First-principles data

* VReN4H4 in Pmma: MPB, on r2SCAN+rVV10 with the gap of HSE06 min. pitch of two adjacent waveguides operating at 1550 nm 1055 nm